Calculated properties

When tetragonal CGe2Mo2Sr [P4/mmm] is calculated with r2SCAN, the per-atom electron population of the occupied Mo(4d) states is 5.3, the mean energy of the filled molybdenum 4d states measured from the Fermi level is -2.89 eV, the per-atom electron population of the occupied Ge(4s) states is 1.4, the mean energy of the filled germanium 4s states measured from the Fermi level is -9.20 eV, the per-atom electron population of the occupied Ge(4p) states is 3.0 and the mean energy of the filled germanium 4p states measured from the Fermi level is -3.15 eV.
When monoclinic Br4KSb [C2/c] is calculated with r2SCAN+rVV10, the per-atom electron population of the occupied K(3p) states is 6.0, the centroid of the occupied K 3p PDOS (E_VBM = 0) is -12.59 eV, the per-atom electron population of the occupied Sb(5s) states is 2.0, the centroid of the occupied Sb 5s PDOS (E_VBM = 0) is -7.46 eV, the per-atom electron population of the occupied Sb(5p) states is 2.1 and the per-atom electron population of the occupied Br(4p) states is 5.4.
We ran r2SCAN on Ca2Pd7Si4 [Pmn21] and found that its per-atom electron population of the occupied Pd(4d) states is 9.3, its mean energy of the filled palladium 4d states measured from the Fermi level is -3.76 eV, its per-atom electron population of the occupied Si(3p) states is 3.0 and its mean energy of the filled silicon 3p states measured from the Fermi level is -3.66 eV.
We ran r2SCAN+rVV10 on triclinic ClFLi [P-1] and found that its per-atom electron population of the occupied Cl(3p) states is 4.9, its centroid of the occupied Cl 3p PDOS (E_VBM = 0) is -2.10 eV, its per-atom electron population of the occupied F(2p) states is 5.8 and its centroid of the occupied F 2p PDOS (E_VBM = 0) is -2.57 eV.